Computed values

| Formula | Symmetry | Functional | Result |
|---|---|---|---|
| cubic AuPt | Pm-3m | PET-OMAD-S (machine-learned potential) | volume of the unit cell 32.02 Å³; number of formula units Z 1 |
| trigonal ZnBaOTe | P3m1 | HSE06 hybrid DFT | volume of the unit cell (Z = 1) 103.4 Å³ |
| MgSiAs2 | P3m1 | DFT (PBEsol) | volume of the unit cell (Z = 1) 95.63 Å³ |
| orthorhombic WTaN2 | Cmc2_1 | HSEsol | volume of the unit cell (Z = 4) 162.9 Å³ |
| orthorhombic InGa3PBi3 | Pmm2 | vdW-DF3-opt1 | volume of the unit cell (8 atoms) 240.9 Å³ |
| trigonal InScCu2O4 | P-3m1 | r2SCAN meta-GGA | volume of the unit cell 105.4 Å³; number of atoms in the cell 8 |
| arsenopyrite-type FeAsTe | - | r2SCAN+rVV10 | volume of the unit cell 213.5 Å³; number of formula units Z 4; volume per atom 17.79 Å³ |
| orthorhombic Zn2Mg2CsAs3 | Pmmm | DFT (PBEsol) | volume of the unit cell 194.6 Å³; number of atoms in the cell 8 |